Computed values

Crystal; Symmetry; Method; Result
LaIr4Sn3Sb9; R3; r2SCAN+rVV10; unit cell volume (hexagonal axes, Z = 3) 1218 Å³
anhydrite-type NaO4Cl; -; SevenNet-0 (machine-learned potential); "unit cell volume (24 atoms) 340.9 Å³; volume per atom 14.20 Å³"
SnNb2GaSb2; P-4m2; HSE; "unit cell volume 120.6 Å³; number of formula units Z 1"
NaAgSc2O4; P-3m1; r2SCAN+rVV10; unit cell volume (8 atoms) 100.3 Å³
TaO; P4/nmm; r²SCAN; "unit cell volume 45.94 Å³; number of atoms in the cell 4; volume per atom 11.48 Å³"
TiVGe4; F222; GGA-PBEsol; "unit cell volume 357.3 Å³; number of formula units Z 4; volume per atom 14.89 Å³"
Co2NiPt3Cu6; C2/m; SevenNet-0 (machine-learned potential); "unit cell volume (Z = 2) 311.6 Å³; volume per atom 12.98 Å³"
NaTl2Rh3F12; R-3m; r²SCAN; "unit cell volume (hexagonal axes, Z = 3) 839.2 Å³; volume per atom 15.54 Å³"
TaPd4; I4/m; GGA-PBEsol; "unit cell volume 149.0 Å³; number of atoms in the cell 10"
SnWO5; I4mm; r²SCAN; unit cell volume (Z = 2) 258.9 Å³
CoNi2; Pnma; r²SCAN; unit cell volume (Z = 4) 126.7 Å³
VGaAl2; I-4m2; r²SCAN; "unit cell volume 114.2 Å³; number of atoms in the cell 8"
GeSiO4; P2_1; GGA-PBEsol; unit cell volume (12 atoms) 187.1 Å³
AgCdInSiP2S2; P-42_1m; r²SCAN; "unit cell volume 367.0 Å³; number of atoms in the cell 16"
MgB4; Pnma; r²SCAN; "unit cell volume 177.6 Å³; number of atoms in the cell 20"
PdIrGe; P63mc; GGA-PBEsol; "unit cell volume 89.17 Å³; number of formula units Z 2"